| Formula | Method | Remark | Result |
|---|---|---|---|
| amorphous Sc0.8Al0.2O0.91N0.39 on 4H-SiC | r²SCAN | a learned potential made the glass | dielectric layer mass density 3.43 g cm⁻³; optical dielectric constant of the insulator 4.55 |
| a-NdO0.91N0.39 on 4H-SiC | r²SCAN | a learned potential made the glass | dielectric layer mass density 6.301 g cm⁻³; optical dielectric constant of the insulator 5.046 |
| a-Ga0.7La0.3O1.5 on silicon | r²SCAN | a learned potential made the glass; this method failed its lab check | dielectric layer mass density 5.318 g cm⁻³; optical dielectric constant of the insulator 3.570 |
| a-Hf0.9Ti0.1O2 on Ga2AsSb | r²SCAN | a learned potential made the glass; this method failed its lab check | dielectric layer mass density 8.658 g cm⁻³; optical dielectric constant of the insulator 4.245 |
| amorphous Al0.6Zr0.4O1.7 on Ge | r²SCAN | a learned potential made the glass; this method failed its lab check | dielectric layer mass density 4.009 g cm⁻³; optical dielectric constant of the insulator 3.429 |
| amorphous Y0.8Ti0.2O1.6 on GaN | r²SCAN | a learned potential made the glass | dielectric layer mass density 4.732 g cm⁻³; optical dielectric constant of the insulator 3.959 |
| a-Dy2Si2O7 on SiGe3 | r²SCAN | a learned potential made the glass; this method failed its lab check | dielectric layer mass density 5.435 g cm⁻³; optical dielectric constant of the insulator 2.987 |
| a-Si0.8Ga0.2O1.9 on 4H-SiC | r²SCAN | a learned potential made the glass | dielectric layer mass density 2.540 g cm⁻³; optical dielectric constant of the insulator 2.227 |
| a-Lu2O3 on gallium nitride | r²SCAN | a learned potential made the glass | dielectric layer mass density 9.27 g cm⁻³; optical dielectric constant of the insulator 3.67 |
| a-ZrO1.22N0.52 on 4H-SiC | r²SCAN | a learned potential made the glass | dielectric layer mass density 5.437 g cm⁻³; optical dielectric constant of the insulator 5.655 |
| a-Zr0.8Al0.2O1.9 on 4H-SiC | r²SCAN | a learned potential made the glass | dielectric layer mass density 4.82 g cm⁻³; optical dielectric constant of the insulator 4.13 |
| a-Ga0.5Si0.5O1.5N0.17 on 4H-SiC | r²SCAN | a learned potential made the glass | dielectric layer mass density 3.264 g cm⁻³; optical dielectric constant of the insulator 2.624 |
| amorphous Al0.6Sn0.4O1.24N0.31 on GaN | r²SCAN | a learned potential made the glass | dielectric layer mass density 4.43 g cm⁻³ |
| a-Ge0.9Y0.1O1.95 on gallium nitride | r²SCAN | a learned potential made the glass | dielectric layer mass density 3.813 g cm⁻³; optical dielectric constant of the insulator 2.725 |
| amorphous Si0.9B0.1O1.42N0.35 on GaN | r²SCAN | a learned potential made the glass | dielectric layer mass density 2.313 g cm⁻³; optical dielectric constant of the insulator 2.412 |
| a-La0.9Ca0.1O1.45 on gallium nitride | r²SCAN | a learned potential made the glass | dielectric layer mass density 5.599 g cm⁻³; optical dielectric constant of the insulator 4.005 |
| a-Al0.5Sn0.5O1.5N0.17 on gallium nitride | r²SCAN | a learned potential made the glass | dielectric layer mass density 4.80 g cm⁻³ |
| amorphous Hf0.8In0.2O1.9 on GaN | r²SCAN | a learned potential made the glass | dielectric layer mass density 8.591 g cm⁻³; optical dielectric constant of the insulator 4.115 |